Mg₅Ag₄Ge (P4/mmm) was studied in r2SCAN meta-GGA, where its mean Bader atomic volume of magnesium equals 6.3 Å^3, its mean Bader atomic volume of silver equals 29.8 Å^3 and its mean Bader atomic volume of germanium equals 31.1 Å^3. Within DFT (PBEsol), SnN₂ (Pa3̄) is found to have a formation energy of 0.27 eV per atom. Within a dielectric-dependent hybrid + SOC, a KNbO₃/KₓAg₁₋ₓTaO₃ (x = 0.5) heterostructure, (001) orientation, at the in-plane lattice constant of KNbO₃ is found to have a VBO (KNbO₃ relative to K₀.₅Ag₀.₅TaO₃) of -0.063 eV, a theoretical Eg(KNbO₃) of 2.889 eV and a theoretical Eg(K₀.₅Ag₀.₅TaO₃) of 3.576 eV. Fe₂Pd₇ (Fmmm) was studied in HSE06 hybrid DFT, where its mean density of states in a window of roughly ±0.4 eV centred on EF equals 0.351 states/eV per atom, its spin polarization near EF equals -40.69 % and its maximum site-projected spin moment equals 3.818 Bohr magnetons.